Computed values

Formula & Symmetry & Case & Method & Result \\
\hline
Sc$_{3}$SeS$_{2}$ & P-3m1 & - & first-order quasi-harmonic phonons in HSE06 (with r2SCAN's k-mesh correction) & vibrationally corrected HSE06 volume V at room temperature 18.59 A^3/atom; proportion of the positive thermal expansion contribution cancelled by negative-Grüneisen phonons at room temperature in HSE06 0.00 % \\
InV$_{2}$O$_{5}$ & Cmcm & - & r2SCAN+U & current spin polarization 100 % \\
La$_{6}$Ir$_{2}$Pt & P-31m & - & r2SCAN & plasma frequency ω$_{p}$ 2.70 eV; root mean square (RMS) electron velocity on the Fermi surface 3.61 ×10⁵ m/s; λ × ρ$_{0}$ 25.8 ×10⁻¹⁶ Ω m²; lowest plasma frequency ω$_{p}$ 2.52 eV; maximum plasma frequency 3.05 eV; best-axis ρλ 21.6 ×10⁻¹⁶ Ω m² \\
La2Bi2O7 & Fd-3m & - & r2SCAN & enthalpy of formation -2.29 eV per atom \\
Ba$_{2}$CrO$_{3}$Cl & P4/nmm & - & r2SCAN+U & d$_{NN}$(Cr–O) 1.87 Å; d$_{NN}$(Ba–O) 2.69 Å; d$_{NN}$(Ba–Cl) 3.11 Å \\
MgCr$_{2}$Pd$_{9}$ & P4/mmm & - & r2SCAN & d$_{NN}$(Cr–Pd) 2.74 Å; Pd–Pd nearest-neighbor distance 2.75 Å; d$_{NN}$(Mg–Pd) 2.76 Å \\
U$_{3}$TaC$_{4}$ & P2/c & - & r2SCAN & enthalpy of formation -0.41 eV per atom \\
FeAs$_{2}$O$_{6}$ & C2/m & at 600 K & r2SCAN+U & median v$_{g}$ (heat carriers, highest-κ direction) 3.1 km/s; median relaxation time of heat-carrying phonons along the highest-κ direction 4.0 ps \\
Pd3In2 & Fddd & on the lattice of Au3In2 & r2SCAN & mean nearest-neighbour (NN) spacing 2.757 Å; average Pd-site bond length (8 nearest neighbors) 2.876 Å \\
Ni$_{4}$PdPt & Pmmm & - & r2SCAN & real part of the dielectric constant at a wavelength of 633 nm -16; imaginary permittivity ε″ at 633 nm 22 \\
LiIn$_{2}$PaS$_{6}$ & R3 & - & r2SCAN & ΔE$_{hull}$ 80 meV/atom; cohesive energy per atom 4.24 eV per atom; D$_{calc}$ 4.84 g/cm³; energy of formation including the spin-orbit interaction -1.194 eV per atom \\
Ca2HfTiO6 & I4/m & at 1.5 GPa & HSE06 & unit-cell parameter a 5.470 Å; unit-cell parameter c 7.938 Å; D$_{calc}$ 5.627 g/cm³; mean nearest-neighbour (NN) spacing 2.052 Å; shortest bond length from Ti to its first coordination sphere 1.935 Å; d$_{max}$ from Ti to its first coordination shell 1.948 Å \\
NiB(010)/NbP(001) interface & - & - & r2SCAN+rVV10 & shortest interatomic distance across the interface 2.41 Å \\
Cs$_{2}$RbTlF$_{6}$ & Fm-3m & - & r2SCAN & ΔE$_{hull}$ 7 meV/atom; cohesive energy per atom 3.60 eV per atom; D$_{calc}$ 5.02 g/cm³; energy of formation including the spin-orbit interaction -2.644 eV per atom \\
CaIrGe$_{2}$ & Cmcm & - & r2SCAN & Ca 3d partial density of states at the Fermi level per eV per Ca atom 0.26; Ir 5d partial density of states at the Fermi level per eV per Ir atom 0.47; Ge 4s partial density of states at the Fermi level per eV per Ge atom 0.070; Ge 4p partial density of states at the Fermi level per eV per Ge atom 0.31 \\
Fm-3m ZrB12(111) on Pm-3m Cu3Au(111) & - & - & r2SCAN+rVV10 & work of separation per unit area 3.75 J/m2; shortest interatomic distance across the interface 2.13 Å; ΔΦ (ZrB$_{12}$ relative to Cu$_{3}$Au) 1.11 eV \\
BaCrS$_{2}$ & P4/nmm & -1.5% biaxial strain in the (001) plane & PBEsol & magnetic moment per atom 0.98 Bohr magnetons per atom \\
SrCa2SnH2 & Cmcm & - & r2SCAN & average electron effective mass 0.31 m₀ \\
KCeAuTe$_{3}$ & P2$_{1}$/m & - & r2SCAN+rVV10 & maximum spin moment within an atomic sphere 0.40 μB \\
NbMoS$_{2}$Se$_{2}$ & R3m & - & rev-vdW-DF2 & cell volume per atom 19.6 A^3/atom \\
KNa$_{2}$NiO$_{2}$ & I4/mmm & - & r2SCAN & electric field gradient V$_{zz}$ at O -4.28 ×10²¹ V/m²; quadrupole asymmetry parameter for oxygen 0.01; O quadrupolar coupling constant C$_{Q}$ (absolute value) 2.65 MHz; position of the highest-frequency peak in the oxygen NQR spectrum 0.795 MHz \\
LaSc$_{4}$Al$_{5}$ & P4/mmm & - & r2SCAN & stiffness coefficient c$_{11}$ 85.9 GPa; stiffness coefficient c$_{12}$ 63.9 GPa; stiffness coefficient c$_{13}$ 65.2 GPa; stiffness coefficient c$_{33}$ 99.3 GPa; stiffness coefficient c$_{44}$ 81.3 GPa; stiffness coefficient c$_{66}$ 86.6 GPa \\
Y8Pt & P-62m & - & r2SCAN & d$_{NN}$(Y–Pt) 2.90 Å; Y–Y nearest-neighbor distance 3.40 Å \\
Rh$_{5}$CdGa$_{4}$ & P4/mmm & - & r2SCAN & D$_{calc}$ 10.69 g/cm³; energy relative to competing phases -2 meV/atom; cohesive energy per atom 4.62 eV per atom; electronic density of states at the Fermi level N(E$_{F}$) 0.22 per eV per atom \\